| Formula | Symmetry | Functional | Result |
|---|---|---|---|
| CuFe6Sn4 | R-3m | PET-OMat-S (machine-learned potential) | conventional cell volume (hexagonal axes) 522.1 Å³; number of atoms in the cell 33; volume per atom 15.82 Å³ |
| CaMgSr5 | P4/mmm | r²SCAN | conventional cell volume 358.3 Å³; number of atoms in the cell 7 |